| crystal | symmetry | system | theory | remark | result |
|---|---|---|---|---|---|
| beta-N4Si3 | - | pair made of O in an interstitial position and a B substitutional on Si | PBE0 | B_Si–O_i can rearrange into a lower defect | binding energy (positive = bound) for B_Si (q = -1) + O_i (q = 0) -> (B_Si-O_i) (q = -1) 0.67 eV |
| ZB AsGa | - | pair made of an As monovacancy and a Se substitutional on As | DFT-HSE06 | Se_As–v_As can rearrange into a lower defect; v_As can rearrange into a lower defect | binding energy (positive = bound) for Se_As (q = +1) + V_As (q = +1) -> (Se_As-V_As) (q = +2) -0.07 eV |
| β-Ga2O3 | C2/m | pair made of a Cl substitutional on O and an Al substitutional on Ga | DFT-HSE06 | - | binding energy (positive = bound) for Fermi level at the host's own trapped hole's level -0.05 eV; binding energy (positive = bound) for E_F = E_v + E_g/2 -0.05 eV; binding energy (positive = bound) for n-type limit, E_F = E_c -0.05 eV; binding energy (positive = bound) for neutral pair from neutral constituents -0.05 eV |
| HfO4Zr | Pc | oxygen–hafnium divacancy, atomically ordered alloy | DFT-HSE06 | v_Hf–v_O(-4) may not be converged; v_Hf can rearrange into a lower defect | binding energy (positive = bound) for V_Hf (q = -4) + V_O (q = 0) -> (V_Hf-V_O) (q = -4) 0.27 eV |
| diamond-cubic Ge | Fd-3m | In–vacancy pair | DFT-HSE06 | - | binding energy (positive = bound) for p-type limit, E_F = E_v 1.61 eV; binding energy (positive = bound) for E_F = E_v + E_g/2 1.23 eV; binding energy (positive = bound) for n-type limit, E_F = E_c 0.82 eV; binding energy (positive = bound) for neutral pair from neutral constituents 1.61 eV |
| α-OSn | - | tin divacancy | DFT-HSE06 | the host may rearrange around v_Sn–v_Sn(-2) | binding energy (positive = bound) for p-type limit, E_F = E_v 0.18 eV; binding energy (positive = bound) for E_F = E_v + E_g/2 -0.43 eV; binding energy (positive = bound) for neutral pair from neutral constituents 0.18 eV |
| bixbyite In2O3 | Ia-3 | pair made of a Ti substitutional on In and a N substitutional on O | DFT-r2SCAN | N_O–Ti_In(+5) may not be converged | binding energy (positive = bound) for N_O (q = +4) + Ti_In (q = +1) -> (N_O-Ti_In) (q = +5) -1.17 eV |
| α-quartz O2Si | P3221 | pair made of a N substitutional on O and a C substitutional on Si | PBE0 | the host may rearrange around C_Si–N_O(+1) | binding energy (positive = bound) for C_Si (q = 0) + N_O (q = +1) -> (C_Si-N_O) (q = +1) 1.68 eV |
| zinc-blende GaP | - | pair made of an O substitutional on P and a Mg substitutional on Ga | DFT-r2SCAN | - | binding energy (positive = bound) for Mg_Ga (q = -1) + O_P (q = +1) -> (Mg_Ga-O_P) (q = 0) 1.40 eV; binding energy (positive = bound) for Mg_Ga (q = -1) + O_P (q = 0) -> (Mg_Ga-O_P) (q = -1) 1.10 eV; binding energy (positive = bound) for Mg_Ga (q = -1) + O_P (q = -1) -> (Mg_Ga-O_P) (q = -2) 0.75 eV |
| zinc-blende CdTe | - | pair made of a Te monovacancy and a Na substitutional on Cd | DFT-r2SCAN | - | binding energy (positive = bound) for Na_Cd (q = -1) + V_Te (q = +2) -> (Na_Cd-V_Te) (q = +1) 0.88 eV; binding energy (positive = bound) for Na_Cd (q = -1) + V_Te (q = 0) -> (Na_Cd-V_Te) (q = -1) 0.60 eV |
| monoclinic O2Zr | P21/c | pair made of a Ta substitutional on Zr and a Mg substitutional on Zr | DFT-HSE06 | - | binding energy (positive = bound) for Mg_Zr (q = -2) + Ta_Zr (q = +1) -> (Mg_Zr-Ta_Zr) (q = -1) 0.51 eV; binding energy (positive = bound) for Mg_Zr (q = -2) + Ta_Zr (q = 0) -> (Mg_Zr-Ta_Zr) (q = -2) 0.11 eV |
| α-quartz GeO2 | P3121 | P on Ge's site next to a vacancy of Ge | PBE0 | the host may rearrange around P_Ge–v_Ge(+1); P_Ge–v_Ge can rearrange into a lower defect; v_Ge can rearrange into a lower defect | binding energy (positive = bound) for P_Ge (q = +1) + V_Ge (q = 0) -> (P_Ge-V_Ge) (q = +1) 1.27 eV |
| CuAu-type As2GaIn | - | pair made of a Te substitutional on As and a Be substitutional on Ga, atomically ordered alloy | DFT-HSE06 | - | binding energy (positive = bound) for Be_Ga (q = -1) + Te_As (q = +1) -> (Be_Ga-Te_As) (q = 0) 0.44 eV |
| GaInO4Zn | P2/m | pair made of a Sn substitutional on In and a Si substitutional on Ga, atomically ordered alloy | PBE0 | - | binding energy (positive = bound) for Si_Ga (q = +1) + Sn_In (q = +1) -> (Si_Ga-Sn_In) (q = +2) -0.38 eV |
| rhombohedral AlLaO3 | R-3c | pair made of a Si substitutional on Al and a Mg substitutional on Al | DFT-HSE06 | a level of Mg_Al–Si_Al may be missing | binding energy (positive = bound) for neutral pair from neutral constituents 5.33 eV |
| o-HfO2 | Pca21 | pair made of a Sc substitutional on Hf and a Sc substitutional on Hf | PBE0 | - | binding energy (positive = bound) for Sc_Hf (q = 0) + Sc_Hf (q = 0) -> (Sc_Hf-Sc_Hf) (q = 0) 1.04 eV; binding energy (positive = bound) for Sc_Hf (q = -1) + Sc_Hf (q = -1) -> (Sc_Hf-Sc_Hf) (q = -2) -0.16 eV |
| α-Al2O3 | R-3c | pair made of an O monovacancy and a Mg substitutional on Al | PBE0 | - | binding energy (positive = bound) for Mg_Al (q = -1) + V_O (q = +2) -> (Mg_Al-V_O) (q = +1) 1.24 eV; binding energy (positive = bound) for Mg_Al (q = -1) + V_O (q = +1) -> (Mg_Al-V_O) (q = 0) 0.79 eV; binding energy (positive = bound) for Mg_Al (q = -1) + V_O (q = 0) -> (Mg_Al-V_O) (q = -1) 0.19 eV |
| fluorite CaF2 | - | pair made of a La substitutional on Ca and a La substitutional on Ca | DFT-HSE06 | the host may rearrange around La_Ca–La_Ca(-2); the host may rearrange around La_Ca(-2); some electrons of La_Ca(-2) may be the host's own; a lower state of La_Ca(-2) may be missing | binding energy (positive = bound) for n-type limit, E_F = E_c 0.42 eV |
| 4H-SiC | P63mc | Ti on Si's site next to a vacancy of Si | DFT-r2SCAN | Ti_Si–v_Si can rearrange into a lower defect; v_Si can rearrange into a lower defect | binding energy (positive = bound) for Ti_Si (q = 0) + V_Si (q = -2) -> (Ti_Si-V_Si) (q = -2) 0.43 eV; binding energy (positive = bound) for Ti_Si (q = 0) + V_Si (q = -3) -> (Ti_Si-V_Si) (q = -3) 0.52 eV |
| Si2N2O | Cmc21 | F on O's site next to a vacancy of O | DFT-HSE06 | the host may rearrange around F_O(0) | binding energy (positive = bound) for neutral pair from neutral constituents -0.25 eV |
| ZB InP | - | pair made of a C substitutional on P and a Be substitutional on In | DFT-HSE06 | - | binding energy (positive = bound) for E_F = E_v + E_g/2 -0.63 eV; binding energy (positive = bound) for n-type limit, E_F = E_c -0.63 eV; binding energy (positive = bound) for neutral pair from neutral constituents -0.17 eV |
| cubic SeZn | - | pair made of a Se monovacancy and an Al substitutional on Zn | DFT-HSE06 | - | binding energy (positive = bound) for Al_Zn (q = +1) + V_Se (q = +2) -> (Al_Zn-V_Se) (q = +3) -1.38 eV; binding energy (positive = bound) for Al_Zn (q = +1) + V_Se (q = 0) -> (Al_Zn-V_Se) (q = +1) -0.06 eV |
| hexagonal GaN | - | pair made of a Si substitutional on Ga and a C substitutional on Ga | DFT-r2SCAN | - | binding energy (positive = bound) for C_Ga (q = +1) + Si_Ga (q = +1) -> (C_Ga-Si_Ga) (q = +2) 0.00 eV |
| TeZn | F-43m | pair made of H in an interstitial position and a Zn monovacancy | DFT-HSE06 | v_Zn–H_i(-3) is lower with its parts further apart | binding energy (positive = bound) for V_Zn (q = -2) + H_i (q = -1) -> (V_Zn-H_i) (q = -3) -0.65 eV |